First-principles data

cubic Fe7Ge (iron germanide) (space group Im-3m, no. 229), (100) surface plane | r2SCAN+rVV10 | surface energy: 2.6 J/m2
rutile-type RhO2, (101) surface plane, O-terminated, with Rh beneath | r2SCAN | surface energy: 1.7 J/m2
Cd3Te2S (space group P3m1), at 300 K | r2SCAN+rVV10 | third- to second-order force ratio F3/F2 in percent at classical thermal displacements: 24 | percentage share of four-phonon interactions in the scattering of heat-conducting phonons: 33 | coherences' conductivity κC as a percentage of total lattice thermal conductivity: 3
BaIr2BP (space group I4mm), Al substituting for B, 1 in 5 | r2SCAN | substitution energy: -0.3 eV
tetragonal Sr3O5C (space group I4/mcm, no. 140), N at the O position, crystallographic site 16l, atomic coordinates 0.12, 0.62, 0.33 | r2SCAN with HSE06 band edges | number of singly occupied orbitals in the +2 charge state: 1 | number of singly occupied orbitals in the +1 charge state: 0.00 | number of singly occupied orbitals in the 0 charge state: 1 | number of singly occupied orbitals in the -1 charge state: 0.00
rhombohedral Nb-Ni compound NbNi (space group R-3m, no. 166) | r2SCAN | rigidity modulus: 96 GPa | elastic modulus (E): 249 GPa [expt.: NbNi (amorphous): Young's modulus 129 GPa]
tetragonal Cs2PdF5 (cesium palladium fluoride) (space group P4/mmm, no. 123) | r2SCAN | conduction-band effective mass: 0.77 m_0
CaAg2Si2 (space group P4/nmm) | r2SCAN | main component Vzz of the EFG tensor at Ca: 1.21 ×10²¹ V/m² | η of the EFG at Ca: 0.00 | magnitude of CQ(Ca): 1.19 MHz | highest ν_NQR(Ca): 0.256 MHz
monoclinic SnNi3Se2S2 (space group C2, no. 5) | r2SCAN | PDOS(EF) of nickel 3d orbitals per eV per atom of Ni: 0.63 | PDOS(EF) of tin 5s orbitals per eV per atom of Sn: 0.042 | PDOS(EF) of tin 5p orbitals per eV per atom of Sn: 0.061 | PDOS(EF) of selenium 4p orbitals per eV per atom of Se: 0.17 | PDOS(EF) of sulfur 3p orbitals per eV per atom of S: 0.11
orthorhombic GdLiH2O (space group Pnma, no. 62) | r2SCAN | bulk elastic modulus: 86 GPa
tetragonal Ga2TeSe2 (space group I41md, no. 109), F at the Te position | r2SCAN+rVV10 with HSE06 band edges | E(+/0) - E_VBM: 1.09 eV | E_CBM - E(+/0): 1.44 eV | E(0/−) - E_VBM: 1.31 eV | E_CBM - E(0/−): 1.22 eV
triclinic MnCo2SiO6 (space group P-1, no. 2) | r2SCAN+U (remark: the magnetic order is undecided) | maximum atomic magnetic moment μ_max: 2.81 μB | magnetization: 0.00 T | energetic preference for ferromagnetism over the lowest-lying alternative ordering: -2 meV per magnetic atom
tetragonal ThOTe (space group P4/nmm, no. 129) | r2SCAN | mass density: 8.52 g/cm^3 | formation energy ΔEcp relative to the most competing phases: -92 meV per atom | cohesive energy Ec: 6.57 eV/atom [expt.: density 9.72 g/cm³ (PbFCl type, X-ray density, X-ray diffraction)]
trigonal Sc-Zr-Ir compound Sc2ZrIr2 (space group P-3m1, no. 164) | r2SCAN | main component Vzz of the EFG tensor at Sc: -2.67 ×10²¹ V/m² | η of the EFG at Sc: 0.00 | magnitude of CQ(Sc): 14.2 MHz | highest ν_NQR(Sc): 3.04 MHz | main component Vzz of the EFG tensor at Zr: 9.46 ×10²¹ V/m² | η of the EFG at Zr: 0.00
monoclinic ScTiFeSi2 (scandium titanium iron silicide) (space group C2/m, no. 12) | r2SCAN | DOS at the Fermi level: 0.66 per eV per atom
orthorhombic Al2GaIr2NiZr3 (space group Amm2, no. 38), (010) surface plane, terminated by half a layer of Al, with ZrNiGa beneath | r2SCAN | electron work function: 4.2 eV
monoclinic ScTa2S6 (scandium tantalum sulfide) (space group C2/m, no. 12) | r2SCAN+rVV10 | PDOS(EF) of scandium 3d orbitals per eV per atom of Sc: 0.31 | PDOS(EF) of tantalum 5d orbitals per eV per atom of Ta: 0.96 | PDOS(EF) of sulfur 3p orbitals per eV per atom of S: 0.13
Zn2Ga3Al (space group P21/m) | r2SCAN | DOS at the Fermi level: 0.22 per eV per atom
monoclinic Pd-Pt-Cu compound Pd4PtCu (space group P2/m, no. 10) | r2SCAN | PDOS(EF) of palladium 4d orbitals per eV per atom of Pd: 1.27 | PDOS(EF) of platinum 5d orbitals per eV per atom of Pt: 1.33 | PDOS(EF) of copper 3d orbitals per eV per atom of Cu: 0.30
triclinic NbTa4Ti3Gd4Ca3NaO28 (space group P1, no. 1) | r2SCAN | bulk elastic modulus: 168 GPa
triclinic C19H14FN3O3 (space group P-1, no. 2) | r2SCAN+rVV10 | main component Vzz of the EFG tensor at F: 27.2 ×10²¹ V/m² | η of the EFG at F: 0.18
hexagonal Li-Ca-Ga compound LiCaGa4 (space group P-6m2, no. 187) | r2SCAN | electron occupation of the 4s subshell per gallium atom: 1.1 | barycentre of the filled part of the Ga 4s band referenced to the Fermi energy: -6.53 eV | electron occupation of the 4p subshell per gallium atom: 2.4 | barycentre of the filled part of the Ga 4p band referenced to the Fermi energy: -2.74 eV
rhombohedral Mn2Co4GaSi (manganese cobalt gallium silicide) (space group R-3m, no. 166) | r2SCAN | main component Vzz of the EFG tensor at Mn: 0.08 ×10²¹ V/m² | η of the EFG at Mn: 0.00 | magnitude of CQ(Mn): 0.608 MHz | highest ν_NQR(Mn): 0.183 MHz | main component Vzz of the EFG tensor at Ga: 0.27 ×10²¹ V/m² | η of the EFG at Ga: 0.00
orthorhombic Ba-Pd-Pt compound BaPd4Pt (space group Cmmm, no. 65) | r2SCAN | main component Vzz of the EFG tensor at Ba: 6.99 ×10²¹ V/m² | η of the EFG at Ba: 0.15 | magnitude of CQ(Ba): 39.9 MHz | highest ν_NQR(Ba): 20.0 MHz